[r2SCAN] Si4As2S11 [#38]: volume of the conventional unit cell = 1014 Å³, number of atoms in the cell = 34, volume per atom = 29.82 Å³
[PBEsol] Ag2AuSb2 [#41]: volume of the conventional unit cell (20 atoms) = 440.2 Å³